Calculated properties

CaBi2Te2S2 in Pnma by rev-vdW-DF2 -> volume of the unit cell (Z = 4) 801.1 Å³
CoPd7 in Fm-3m by DFT-PBEsol -> cell volume V (Z = 4) 453.7 Å³